DFT results

r²SCAN gives AlB2O6Sc (R-3) a magnetic moment per formula unit of 0.00 μB.

r²SCAN gives TiAs2 (titanium diarsenide) (Pnnm) a magnetic moment per formula unit of 0.00 μB.

r2SCAN+rVV10 gives MnCr2Te4 (Fd-3m) a magnetic moment per formula unit of 11.00 μB.

r²SCAN gives YThAs2 (R-3m) a magnetic moment per formula unit of 0.00 μB.

r2SCAN+U predicts that HfO6Sc2V (R3) has a magnetic moment per formula unit of 0.00 μB.

r2SCAN+U predicts that CoO4V (Cmcm) has a magnetic moment per formula unit of 0.00 μB.

WC gives FeRu2Sn (Fm-3m) a magnetic moment per formula unit of 4.08 μB.

r²SCAN gives LaInF6 (C2) a magnetic moment per formula unit of 0.00 μB.

r²SCAN gives RbBaTa2S6 (P-3m1) a magnetic moment per formula unit of 0.00 μB.

r²SCAN gives Ca2Au3Sb (Pmm2) a magnetic moment per formula unit of 0.00 μB.

LDA predicts that Al8BeC15Mg5Si6 (Cmcm) has a magnetic moment per formula unit of 0.00 μB.

rSCAN predicts that Mn3Ni5 (Im-3m) (remark: another spin order may be lower) has a magnetic moment per formula unit of 14.58 μB.

r²SCAN gives FeNSr (Cmcm) a magnetic moment per formula unit of 0.00 μB.

r2SCAN+rVV10 predicts that PtTl (P6/mmm) has a magnetic moment per formula unit of 0.00 μB.

BEEF-vdW gives Co3Pt2 (P-3m1) (remark: another spin order may be lower) a magnetic moment per formula unit of 5.42 μB.

r2SCAN+U predicts that Al7AsCaCdMn11O48Si11 (P1) (remark: the magnetic order is undecided) has a magnetic moment per formula unit of 5.00 μB.

r²SCAN predicts that Co3NiB2 (Fmm2) has a magnetic moment per formula unit of 0.00 μB.

GGA-PBE gives Ag6Co6NiSi2 (Fd-3m) a magnetic moment per formula unit of 0.00 μB.

r2SCAN+rVV10 predicts that NbRe2Sb (Fm-3m) has a magnetic moment per formula unit of 0.00 μB.

r²SCAN gives STe8 (C2) a magnetic moment per formula unit of 0.00 μB.

r2SCAN+rVV10 gives I6InU (C2/m) a magnetic moment per formula unit of 2.99 μB.

r2SCAN+rVV10 predicts that GaInS2 (I4/mcm) has a magnetic moment per formula unit of 0.00 μB.

r2SCAN+rVV10 gives CaO4Ti2 (C2/m) a magnetic moment per formula unit of 0.00 μB.

r²SCAN predicts that GePa3 (Pm-3m) has a magnetic moment per formula unit of 0.00 μB.

r2SCAN+rVV10 gives CsCuWSe4 (I-4) a magnetic moment per formula unit of 0.00 μB.

r2SCANh predicts that Mg5SeS4 (I4/mmm) has a magnetic moment per formula unit of 0.00 μB.

r2SCAN+U predicts that KNaBaCu4O8 (P21/m) has a magnetic moment per formula unit of 0.00 μB.

r²SCAN predicts that CoCrTi2 (P4/mmm) has a magnetic moment per formula unit of 0.81 μB.

r2SCAN+U gives Ca2LaMn2O7 (Cmcm) a magnetic moment per formula unit of 0.00 μB.

RPBE predicts that CoCu2 (I4/mmm) (remark: another spin order may be lower) has a magnetic moment per formula unit of 1.62 μB.

GGA-PBE predicts that BaCdGe (P63/mmc) has a magnetic moment per formula unit of 0.00 μB.

r²SCAN gives B4Co3O12Y (R32) a magnetic moment per formula unit of 0.00 μB.